SevenNet-l3i5 (machine-learned potential) predicts that K2Na2OBr2 (I4/mmm) has a volume of the conventional unit cell of 418.1 Å³ and a number of formula units Z of 2. vdW-DF3-opt2 predicts that Ti2SiGeTe2 (P-4m2) (remark: doubtful: it relaxed to a cell whose proportions differ from the given one's by over 8%) has a unit cell volume of 121.2 Å³ and a number of formula units Z of 1.